Computed values

Mg2NF (Fd-3m, No. 227) by hybrid DFT (HSE06) → unit cell volume (Z = 16) 703.7 Å³
BeSe (P63/mmc) by GFN1-xTB (tight binding) → unit cell volume (Z = 2) 60.55 Å³
In2PAs (P-4m2) by CHGNet 0.3.0 (machine-learned potential) → unit cell volume 224.1 Å³, number of formula units Z 2
ZnAg2Cl4 (I-4, No. 82) by PET-OMAD-S (machine-learned potential) → unit cell volume (14 atoms) 349.0 Å³
Cd2SSe (Pmn21, No. 31) by DFT (r2SCAN) → unit cell volume 216.5 Å³, number of formula units Z 2
Pb2Ti2O5 (P4/mmm) by SevenNet-l3i5 (machine-learned potential) → unit cell volume 130.3 Å³, number of formula units Z 1, volume per atom 14.48 Å³
AlPt12Sc3 (P4/mmm, No. 123) by DFT (r2SCAN) → unit cell volume (16 atoms) 247.7 Å³, volume per atom 15.48 Å³
PaNaO3 (R3c, No. 161) by DFT (r2SCAN) → unit cell volume (hexagonal axes, Z = 6) 441.9 Å³
InNaS2 (I-42d, No. 122) by DFT (PBEsol) → unit cell volume 418.2 Å³, number of atoms in the cell 16
Pb2AuCa (P4/nmm, No. 129) by DFT (r2SCAN) → unit cell volume (Z = 2) 212.1 Å³, volume per atom 26.51 Å³
orthorhombic antimony(III) selenide by r²SCAN+rVV10 → unit cell volume 555.8 Å³, number of atoms in the cell 20
SnTiO4 (P-421m, No. 113) by hybrid DFT (HSE06) → unit cell volume (Z = 2) 133.9 Å³, volume per atom 11.16 Å³
D019 lanthanum trialuminide by DFT (r2SCAN) → unit cell volume 179.4 Å³, number of atoms in the cell 8
Ta3NbCr3 (P-6m2) by DFT (r2SCAN) → unit cell volume (Z = 1) 107.7 Å³
BiTlInCs (R3m, No. 160) by MACE-MPA-0 (machine-learned potential) → unit cell volume (hexagonal axes, 12 atoms) 521.5 Å³, volume per atom 43.46 Å³
FeCaSiB3 (I4/mmm, No. 139) by DFT (r2SCAN) → unit cell volume 302.6 Å³, number of atoms in the cell 24
Ti5Cu (Cmmm) by r²SCAN+rVV10 → unit cell volume 191.5 Å³, number of formula units Z 2, volume per atom 15.96 Å³
Zn2CoZr3 (P4/mmm, No. 123) by hybrid DFT (HSE06) (remark: not the ground state; doubtful) → unit cell volume 105.0 Å³, number of atoms in the cell 6, volume per atom 17.51 Å³
Pd3Fe11Li2N4 (Pmmm, No. 47) by DFT (r2SCAN) → unit cell volume 224.6 Å³, number of atoms in the cell 20, volume per atom 11.23 Å³
ScBaSi (P4/nmm, No. 129) by r²SCAN+rVV10 → unit cell volume (Z = 2) 173.4 Å³
Cs12P4O3Se5S8 (P1) by DFT (r2SCAN) → unit cell volume 1076 Å³, number of atoms in the cell 32
tetragonal WSi2 (I4/mmm) by MACE-MPA-0 (machine-learned potential) → unit cell volume (Z = 2) 81.07 Å³, volume per atom 13.51 Å³
TiNi2B2 (I4/mmm) by DFT (r2SCAN) → unit cell volume (Z = 2) 93.70 Å³
RhMnBiSe4 (R3m, No. 160) by r²SCAN+rVV10 → unit cell volume (hexagonal axes, 21 atoms) 467.5 Å³, volume per atom 22.26 Å³